DFT results

Q: What does r²SCAN give for Ti<sub>3</sub>Ru<sub>3</sub>IrPt<sub>2</sub>Sn<sub>3</sub> (Imm2, orthorhombic)?
A: The unit-cell volume (24 atoms) is 378.8 Å³.

Task: estimate the BLYP result for Li<sub>2</sub>AgH<sub>3</sub> (C2/m, monoclinic).
Answer: conventional cell volume 226.5 Å³ and number of formula units Z 4

Q: What does MACE-MPA-0 (machine-learned potential) give for ScZnAlO<sub>4</sub> (R3m, rhombohedral)?
A: The conventional cell volume (hexagonal axes) is 243.9 Å³ and the number of formula units Z is 3.

Task: estimate the r²SCAN result for MgCdS<sub>2</sub> (I-42d, tetragonal).
Answer: volume of the unit cell 383.4 Å³ and number of formula units Z 4

Task: estimate the r²SCAN result for ZnV<sub>3</sub>O<sub>8</sub> (P1, triclinic).
Answer: unit cell volume (12 atoms) 137.6 Å³ and volume per atom 11.47 Å³

Q: What does r²SCAN give for SrRhSn (P4/nmm, tetragonal)?
A: The unit cell volume is 155.0 Å³ and the number of formula units Z is 2.

Task: estimate the r²SCAN result for TiWN2 (Pmm2).
Answer: unit cell volume 39.53 Å³ and number of formula units Z 1

Q: What does r²SCAN give for aluminum selenide (Imm2, orthorhombic)?
A: The unit-cell volume is 253.1 Å³, the number of formula units Z is 2 and the volume per atom is 25.31 Å³.